DFT results

InTi4N2S (P-6m2) | r²SCAN | vF,rms: 0.36 ×10⁶ m/s | electron–phonon coupling-weighted log-average phonon energy ħω_log: 31 meV | Allen–Dynes root-mean-square phonon frequency ω2: 38 meV | λ⟨ω²⟩: 610 meV² | phonon energy at which the cumulative electron-phonon coupling λ(ω) reaches half its total: 31 meV | ħω_max: 71 meV
tetragonal SrAuIn3 (I4mm) | PBEsol+SOC | vF,rms: 0.86 ×10⁶ m/s | electron–phonon coupling-weighted log-average phonon energy ħω_log: 7.9 meV | Allen–Dynes root-mean-square phonon frequency ω2: 10 meV | λ⟨ω²⟩: 46 meV² | phonon energy at which the cumulative electron-phonon coupling λ(ω) reaches half its total: 8.3 meV | ħω_max: 22 meV
orthorhombic ZrMoSi (Pnma) | r²SCAN | vF,rms: 0.36 ×10⁶ m/s | electron–phonon coupling-weighted log-average phonon energy ħω_log: 23 meV | Allen–Dynes root-mean-square phonon frequency ω2: 26 meV | λ⟨ω²⟩: 240 meV² | phonon energy at which the cumulative electron-phonon coupling λ(ω) reaches half its total: 23 meV | ħω_max: 50 meV
tetragonal YNiGa5 (P4/mmm) | r²SCAN | vF,rms: 0.81 ×10⁶ m/s | electron–phonon coupling-weighted log-average phonon energy ħω_log: 13 meV | Allen–Dynes root-mean-square phonon frequency ω2: 16 meV | λ⟨ω²⟩: 120 meV² | phonon energy at which the cumulative electron-phonon coupling λ(ω) reaches half its total: 12 meV | ħω_max: 31 meV
tetragonal SrIrGe3 (I4mm) | PBEsol+SOC | vF,rms: 0.59 ×10⁶ m/s | electron–phonon coupling-weighted log-average phonon energy ħω_log: 14 meV | Allen–Dynes root-mean-square phonon frequency ω2: 16 meV | λ⟨ω²⟩: 110 meV² | phonon energy at which the cumulative electron-phonon coupling λ(ω) reaches half its total: 14 meV | ħω_max: 32 meV
orthorhombic ScZr2 (Cmcm) | r²SCAN | vF,rms: 0.33 ×10⁶ m/s | electron–phonon coupling-weighted log-average phonon energy ħω_log: 16 meV | Allen–Dynes root-mean-square phonon frequency ω2: 18 meV | λ⟨ω²⟩: 140 meV² | phonon energy at which the cumulative electron-phonon coupling λ(ω) reaches half its total: 17 meV | ħω_max: 28 meV